First-principles data

## tetragonal B2 Fe2 Mg1 (space group I4/mmm)
PBEsol+SOC results
total spin moment per formula unit: 0.00 μB

## Ga2RuOS2 (space group Cm)
r2SCAN+rVV10 results
total magnetic moment: 0.00 μB per formula unit

## hexagonal Am1 C1 K1 O5 (space group P6_3/mmc)
r2SCAN meta-GGA results
magnetic moment: 0.00 μB/formula unit

## tetragonal Al1 Cu1 Tb2 (space group P4/mmm)
r2SCAN meta-GGA results
remark: 4f moments left out
total magnetization: 0.00 μB per formula unit

## tetragonal C4 Sc1 V4 (space group I4/m)
DFT (PBEsol) results
total magnetization: 0.00 μB per formula unit

## trigonal Pt2 Se6 Zr1 (space group P-31m)
r2SCAN+rVV10 results
net moment per formula unit: 0.00 μB

## tetragonal F6 Mn1 Zn2 (space group I4/m)
r2SCAN+U results
net moment per formula unit: 0.00 μB

## tetragonal Bi2 Sr4 Te1 (space group I-42d)
r2SCAN+rVV10 results
total magnetic moment: 0.00 μB per formula unit

## monoclinic iron phosphorus trisulfide (FePS3) (space group C2/m)
vdW-DF-C09 results
remark: not the ground state
magnetic moment: 0.00 μB per formula unit

## chalcopyrite BeSnP2
HSE06 hybrid DFT results
net magnetic moment: 0.00 μB per formula unit

## alpha-germanium monosulfide
r2SCAN+D4 results
total magnetic moment per formula unit: 0.00 μB

## L12 FePd3 (space group Pm-3m)
DFT (PBEsol) results
magnetic moment: 4.31 μB/formula unit

## cubic Au1 Cr4 In1 Se8 (space group F-43m)
DFT (PBEsol) results
remark: another spin order may be lower
magnetic moment: 11.93 μB/formula unit

## tetragonal potassium tetrafluorocuprate(II) (K2CuF4) (space group I4/mmm)
r2SCAN+U results
magnetic moment: 0.00 μB/formula unit

## CoV2O6 (space group C2/m)
DFT (PBEsol) results
remark: other calculations of this phase find no net moment
net moment: 3.00 μB/formula unit

## tetragonal Ga2 O5 S2 Sr1 Y2 (space group I4/mmm)
r2SCAN+rVV10 results
total magnetic moment per formula unit: 0.00 μB